First-principles data

Q: What does HSE06 give for CuAlSnSe4 (I-4)?
A: The unit cell volume (14 atoms) is 354.6 Å³.

Q: What does PET-OMat-S (machine-learned potential) give for ZrTiSi2 (Pmn21)?
A: The unit-cell volume is 131.0 Å³ and the number of formula units Z is 2.

Task: estimate the BLYP result for Cr3Si (Pm-3n).
Answer: unit cell volume (8 atoms) 94.80 Å³

Task: estimate the r2SCAN+rVV10 result for AgInSe2 (Ibam).
Answer: volume of the unit cell (16 atoms) 391.8 Å³

Task: estimate the r2SCAN result for Fe2Sc4SiGe3 (Cm).
Answer: volume of the conventional unit cell 345.8 Å³ and number of atoms in the cell 20

Q: What does PBE give for PbPdCo2O4 (P2/m)?
A: The cell volume is 95.68 Å³ and the number of atoms in the cell is 8.

Task: estimate the r2SCAN+U result for Ba2MnFeO6 (R-3m).
Answer: unit cell volume (hexagonal axes) 778.8 Å³, number of formula units Z 6 and volume per atom 12.98 Å³

Q: What does r2SCAN give for Li2CN2 (I4/mmm)?
A: The unit cell volume (Z = 2) is 116.0 Å³ and the volume per atom is 11.60 Å³.

Q: What does PBEsol give for MnAlSn (Pnma)?
A: The conventional cell volume (12 atoms) is 182.0 Å³ and the volume per atom is 15.17 Å³.

Task: estimate the MACE-MPA-0+D3(BJ) (machine-learned potential) result for Ba2ZrSnO6 (Fm-3m).
Answer: conventional cell volume (Z = 4) 589.4 Å³

Task: estimate the HSE06 result for double perovskite LiLa2RuO6.
Answer: unit cell volume 245.4 Å³ and number of formula units Z 2

Q: What does r2SCAN give for Mn11Pb2As6 (P4mm)?
A: The cell volume is 344.7 Å³ and the number of atoms in the cell is 19.